Simulation summary

Experimentally, F3Sb (orthorhombic, Ama2) has a density of 4.379 g/cm³ (294 K). With r2SCAN+D4, we obtain for F₃Sb (#198) a ρ of 4.16 g/cm³ and an E_compound − E_competing phases of 60 meV atom⁻¹.
Calculations on CrF₆K₂Li (#225) with r2SCAN+U yield a ρ of 3.33 g/cm³.
With r2SCAN+U, we obtain for O₄SiV₂ (#227) a ρ of 4.61 g/cm³.
In the lab, Br2Sr (P4/n) shows a cohesive energy of 271.8 kcal/mol (298 K). In the lab, Br2Sr (tetragonal, P4/n) shows a density of 4.216 g/cm³ (298 K). Calculations on beta-Br₂Sr with r2SCAN+rVV10 yield a ρ of 4.13 g/cm³ and a cohesive energy per atom of 4.03 eV/atom.
Calculations on Al₆Fe₄Ga₂Gd (#71) with r2SCAN meta-GGA yield a ρ of 5.93 g/cm³, an E_compound − E_competing phases of 20 meV atom⁻¹, a cohesive energy per atom of 4.18 eV/atom and a total DOS at the Fermi energy of 0.49 per eV per atom.
With r2SCAN meta-GGA, we obtain for BeCoLuSi (#63) a ρ of 7.90 g/cm³, a cohesive energy per atom of 4.81 eV/atom and a total DOS at the Fermi energy of 0.369 per eV per atom.
In experiments on HgGa2Te4 (I-4), the density is 6.42 g/cm³ (direct experimental density, not x-ray) and a = 6.005 Å (tetragonal defect chalcopyrite type). With DFT (PBEsol), we obtain for defect chalcopyrite HgGa2Te4 (I-4) a ρ of 6.440 g/cm³, an average nearest-neighbor distance of 2.661 Å, a cell parameter a of 6.095 Å, a c lattice constant of 11.80 Å and an average distance from the Ga site to its 4 nearest neighbors of 2.640 Å.
Calculations on Ba2CaHg2 (P4/mbm) with r2SCAN+rVV10 yield a ρ of 6.30 g/cm³, an E_compound − E_competing phases of 52 meV atom⁻¹, a cohesive energy per atom of 2.09 eV/atom and a total DOS at the Fermi energy of 0.93 per eV per atom.
Calculations on C₂LaMo (#194) with r2SCAN meta-GGA yield a ρ of 7.46 g/cm³, an E_compound − E_competing phases of 117 meV atom⁻¹, a cohesive energy per atom of 6.36 eV/atom and a total DOS at the Fermi energy of 0.42 per eV per atom.
With r2SCAN+rVV10, we obtain for MnUNS (P4/nmm) a ρ of 9.28 g/cm³, a cohesive energy per atom of 5.67 eV/atom and a total DOS at the Fermi energy of 0.94 per eV per atom.
With r2SCAN meta-GGA, we obtain for Ga₂Nb₅ScSi₂ (#38) a ρ of 7.03 g/cm³, an E_compound − E_competing phases of 53 meV atom⁻¹, a cohesive energy per atom of 5.73 eV/atom and a total DOS at the Fermi energy of 0.39 per eV per atom.
Calculations on K₂NiO₃ (#63) with r2SCAN+U yield a ρ of 3.47 g/cm³ and an E_compound − E_competing phases of 83 meV atom⁻¹.
Calculations on HgNi₂O₄ (#88) with r2SCAN+U yield a ρ of 8.05 g/cm³ and an E_compound − E_competing phases of 53 meV atom⁻¹.
Calculations on LiPt (#187) with r2SCAN meta-GGA yield a ρ of 12.34 g/cm³, a cohesive energy per atom of 4.27 eV/atom and a total DOS at the Fermi energy of 0.28 per eV per atom.
As measured, MnNbO4 (rutile, P42/mnm) has a density of 5.02 g/cm³ (293 K, pycnometry). With r2SCAN+U, we obtain for MnNbO4 (I41md) a ρ of 5.22 g/cm³ and an E_compound − E_competing phases of 20 meV atom⁻¹.
Calculations on BiIO₂Zn (#99) with r2SCAN+rVV10 yield a ρ of 7.08 g/cm³, an E_compound − E_competing phases of 72 meV atom⁻¹ and a cohesive energy per atom of 3.53 eV/atom.
With r2SCAN+rVV10, we obtain for Bi₂MgS₄ (#166) a ρ of 5.70 g/cm³, an E_compound − E_competing phases of 49 meV atom⁻¹ and a cohesive energy per atom of 3.49 eV/atom.
With DFT (PBEsol), we obtain for Br₃NaSr (#186) a ρ of 3.36 g/cm³.
Calculations on CdNZr₂ (#194) with r2SCAN meta-GGA yield a ρ of 7.31 g/cm³, a cohesive energy per atom of 5.39 eV/atom and a total DOS at the Fermi energy of 0.366 per eV per atom.
Calculations on Na2TlTaTe4 (I-42m) with r2SCAN+rVV10 yield a ρ of 5.96 g/cm³ and a cohesive energy per atom of 3.49 eV/atom.
With r2SCAN meta-GGA, we obtain for Al₃Mn₂Sc (#47) a ρ of 4.16 g/cm³, a cohesive energy per atom of 3.88 eV/atom and a total DOS at the Fermi energy of 0.43 per eV per atom.
Calculations on SrPt2Ga2 (I4/mmm) with r2SCAN meta-GGA yield a ρ of 10.21 g/cm³, an E_compound − E_competing phases of 35 meV atom⁻¹, a cohesive energy per atom of 4.67 eV/atom and a total DOS at the Fermi energy of 0.47 per eV per atom.
Calculations on Mn₃N₄Th (#121) with r2SCAN meta-GGA yield a ρ of 7.90 g/cm³, a cohesive energy per atom of 5.21 eV/atom and a total DOS at the Fermi energy of 0.287 per eV per atom.
With r2SCAN meta-GGA, we obtain for CsScTe₃ (#14) a ρ of 4.68 g/cm³, an E_compound − E_competing phases of 20 meV atom⁻¹ and a cohesive energy per atom of 3.49 eV/atom.
With r2SCAN meta-GGA, we obtain for Al₂EuLaO₆ (#44) a ρ of 6.86 g/cm³, an E_compound − E_competing phases of 15 meV atom⁻¹, a cohesive energy per atom of 6.47 eV/atom and a total DOS at the Fermi energy of 0.08 per eV per atom.
With r2SCAN+rVV10, we obtain for Cu₃I₃PtTe₂ (#164) a ρ of 7.01 g/cm³, an E_compound − E_competing phases of 1 meV atom⁻¹ and a cohesive energy per atom of 3.37 eV/atom.
Calculations on HTi₆ (#162) with r2SCAN meta-GGA yield a ρ of 4.54 g/cm³, an E_compound − E_competing phases of 61 meV atom⁻¹, a cohesive energy per atom of 4.41 eV/atom and a total DOS at the Fermi energy of 1.11 per eV per atom.
Calculations on Fe₄Ge₂Y (#58) with DFT (PBE) yield a ρ of 7.45 g/cm³, an E_compound − E_competing phases of 7 meV atom⁻¹, a cohesive energy per atom of 4.80 eV/atom and a total DOS at the Fermi energy of 0.79 per eV per atom.
With r2SCAN meta-GGA, we obtain for SrNi (P63/mmc) a ρ of 4.08 g/cm³, a cohesive energy per atom of 3.26 eV/atom and a total DOS at the Fermi energy of 0.55 per eV per atom.
Experimentally, GaITe (phase not stated) has a density of 4.75 g/cm³. Calculations on GaITe (#156) with r2SCAN+D4 yield a ρ of 5.10 g/cm³ and an E_compound − E_competing phases of 19 meV atom⁻¹.
Calculations on B₂ClH₈K₃ (#164) with r2SCAN+rVV10 yield a ρ of 1.51 g/cm³, an E_compound − E_competing phases of 4 meV atom⁻¹ and a cohesive energy per atom of 3.24 eV/atom.
Calculations on EuNa₂O₄Si (#121) with r2SCAN meta-GGA yield a ρ of 4.63 g/cm³ and a cohesive energy per atom of 5.18 eV/atom.